Computed values

ordered Ta0.5Nb0.5WCo6 (P3m1, no. 156) by DFT (LDA) → electronic DOS in a window of about ±0.4 eV centered on the Fermi energy 0.951 states/eV per atom
MgCd3Te4 (Pc) by PET-OMat-S (machine-learned potential) → average volume per atom 35.9 A^3/atom
Al2SbAs (P4/mmm), +2.4% uniaxial strain along [110], other dimensions held by TM (remark: doubtful) → elastic strain energy 5.383 meV/atom
CuAg3Cl8 (C2/m, no. 12) by r2SCAN+rVV10 → effective mass of electrons in the layer plane 3.1 m_e, conduction-band density-of-states effective mass 11 m_e, conduction band effective density of states N_c at room temperature 9.5e+20 per cm³, energy separation to the next conduction band of the same spin 0.00 eV, effective hole mass 2.7 m_e, in-plane hole effective mass 3.0 m_e
PtCoF6 (P-31c, no. 163), neutral cobalt-site vacancy (V_Co), supercell of 48 atoms by DFT-r2SCAN → net spin magnetisation per cell 17 μB, largest on-site spin moment 2.907 μB
Co5RuMoW (C2, no. 5), ε_[010] = -1.6%, uniaxial by DFT-r2SCAN → calculated band gap 0.00 eV
InMnCdBr5 (C2/c, no. 15) by r2SCAN+U+rVV10 → cadmium 4d occupation number per atom 10, centre of gravity of the occupied Cd 4d states with respect to the top of the valence band -7.95 eV, manganese 3d occupation number per atom 5.2, centre of gravity of the occupied Mn 3d states with respect to the top of the valence band -3.53 eV, indium 5s occupation number per atom 2.0, centre of gravity of the occupied In 5s states with respect to the top of the valence band -2.06 eV
wurtzite GaN (P63mc), F on N's site next to F on N's site by DFT-r2SCAN → metastable (3+/4+) transition level above the valence band 0.89 eV, metastable (2+/3+) triple donor level above the valence band 0.56 eV, metastable (+/2+) double donor level above the valence band 2.15 eV, metastable (0/+) donor level above the valence band 1.79 eV
Zr2CrS4 (C2/m, no. 12) by DFT-r2SCAN → N_3d(E_F) of Cr in states/(eV·Cr atom) 0.32, N_4d(E_F) of Zr in states/(eV·Zr atom) 0.59, N_3p(E_F) of S in states/(eV·S atom) 0.077
LuAsO4 (P4/nbm) by MACE-MPA-0 (machine-learned potential) → lowest ω_opt(Γ) (< 0 if imaginary) 99.08 cm-1
HfRu on 3C-SiC(001) by DFT-r2SCAN → interface energy E_int 1.69 J m⁻²
Mo3B2 (P4/mbm) by DFT-r2SCAN → formation energy -0.40 eV atom⁻¹